Computed values

Task: estimate the r2SCANh result for Cs2W(O2)4 (space group P21/c).
Answer: cell volume 798.6 Å³ and number of atoms in the cell 44

Q: What does r2SCAN+rVV10 give for Cu3YTe3 (space group R-3, No. 148)?
A: The cell volume (hexagonal axes) is 982.8 Å³ and the number of formula units Z is 6.

Task: estimate the DFT-r2SCAN result for CdAgSeF (space group Pmma, No. 51).
Answer: cell volume 163.0 Å³ and number of atoms in the cell 8

Q: What does DFT-r2SCAN give for Pd4FeMn3 (space group P4/mmm, No. 123) (remark: not the ground state)?
A: The cell volume is 117.6 Å³ and the number of formula units Z is 1.

Q: What does DFT-PBE give for CdMgZn3O5 (space group Cm)?
A: The cell volume is 261.8 Å³ and the number of formula units Z is 2.

Task: estimate the DFT (LDA) result for cubic BiFeO3 (remark: doubtful).
Answer: cell volume (Z = 1) 53.89 Å³ and volume per atom 10.78 Å³

Task: estimate the DFT-PBEsol result for La2ZrScGa4 (space group P4/mmm).
Answer: cell volume 173.0 Å³ and number of atoms in the cell 8

Task: estimate the DFT-r2SCAN result for ScAl3O6 (space group P-1).
Answer: cell volume 377.6 Å³ and number of atoms in the cell 40

Q: What does DFT-r2SCAN give for Ga3Ni12As (space group P4/mmm, No. 123)?
A: The cell volume is 177.4 Å³, the number of atoms in the cell is 16 and the volume per atom is 11.09 Å³.

Q: What does DFT-HSE06 give for USi2 (space group I41/amd, No. 141)?
A: The cell volume (Z = 4) is 209.5 Å³ and the volume per atom is 17.45 Å³.

Q: What does DFT-r2SCAN give for Mg2PdIr (space group Fm-3m, No. 225)?
A: The cell volume (Z = 4) is 241.2 Å³ and the volume per atom is 15.08 Å³.

Q: What does DFT-r2SCAN give for Mn2Co3Li5O10 (space group C2, No. 5)?
A: The cell volume (40 atoms) is 340.0 Å³.